Computed values

When tetragonal MnGaGe in P4/nmm is calculated with PET-OMat-S (machine-learned potential), the unit cell volume is 90.92 Å³, the number of atoms in the cell is 6 and the volume per atom is 15.15 Å³.

When cubic Li2Lu in Fd-3m is calculated with DFT-PBEsol, the unit cell volume is 520.8 Å³ and the number of atoms in the cell is 24.